{"formula": "VZrS2Se2", "sg": "P3m1", "xc": "PBE+D3(BJ)", "remark": "another spin order may be lower", "net moment [μB/formula unit]": 1.03}
{"formula": "RuTc₃", "sg": "Pm3̄m", "xc": "r2SCAN", "net moment [μB/formula unit]": 0.00}
{"formula": "SnGeO₂", "sg": "Pmma", "xc": "r2SCAN+rVV10", "net moment [μB/formula unit]": 0.00}
{"formula": "BaTi(AsO4)2", "sg": "C2/m", "xc": "r2SCAN", "net moment [μB/formula unit]": 0.00}
{"formula": "sodium metaantimonite (NaSbO₂)", "sg": "C2/m", "xc": "r2SCAN", "net moment [μB/formula unit]": 0.00}
{"formula": "Bi₃Ga₄As", "sg": "I4̄2m", "xc": "r2SCAN", "net moment [μB/formula unit]": 0.00}
{"formula": "CeN", "sg": "Fm-3m", "xc": "r2SCAN", "remark": "the magnetic order is undecided", "net moment [μB/formula unit]": 0.69}
{"formula": "rutile vanadium(IV) oxide", "sg": "P4₂/mnm", "xc": "WC", "net moment [μB/formula unit]": 0.99}
{"formula": "Mn₂NaAs₂", "sg": "P4/nmm", "xc": "r2SCAN", "net moment [μB/formula unit]": 0.00}
{"formula": "Pd₃Mn₂S₆", "sg": "Pmma", "xc": "r2SCAN", "net moment [μB/formula unit]": 8.00}
{"formula": "nickel(II) niobate (NiNb₂O₆)", "sg": "P4₂/mnm", "xc": "r2SCAN", "net moment [μB/formula unit]": 0.00}
{"formula": "MgB₉N", "sg": "R3̄m", "xc": "r2SCAN", "net moment [μB/formula unit]": 0.00}